First-principles data

| Compound | Symmetry | System | Functional | Remark | Result |
|---|---|---|---|---|---|
| WO₃ | P2₁/c, no. 14 | sulfur dopant on an oxygen site, Wyckoff position 4e (0.25, 0.18, 0.49), at the chemical potential limit most favorable to the defect | r2SCAN with HSE06 band edges | further charges may be stable | formation energy with Fermi level at valence band top (charge +4) -6.84 eV; formation energy with Fermi level at valence band top (charge +3) -4.34 eV; formation energy with Fermi level at valence band top (charge +2) -2.55 eV; formation energy with Fermi level at valence band top (charge +1) -0.23 eV; formation energy with Fermi level at valence band top (charge 0) 1.71 eV |
| Sr₃WO₆ | P2₁/c, no. 14 | fluorine dopant on an oxygen site, Wyckoff position 4e (0.27, 0.74, 0.44), at the chemical potential limit most favorable to the defect | r2SCAN with HSE06 band edges | further charges may be stable | formation energy with Fermi level at valence band top (charge +1) -2.88 eV; formation energy with Fermi level at valence band top (charge 0) 0.86 eV |
| ZnO | - | indium dopant on a zinc site, at the defect's most favorable μ limit | r2SCAN with HSE06 band edges | further charges may be stable | formation energy with Fermi level at valence band top (charge +1) -1.91 eV |
| Pb₃ZrTi₂O₉ | Pmm2, no. 25 | aluminum dopant on a titanium site, at the defect's most favorable μ limit | r2SCAN with HSE06 band edges | further charges may be stable | formation energy with Fermi level at valence band top (charge +1) 1.62 eV; formation energy with Fermi level at valence band top (charge 0) 1.56 eV; formation energy with Fermi level at valence band top (charge -1) 1.71 eV |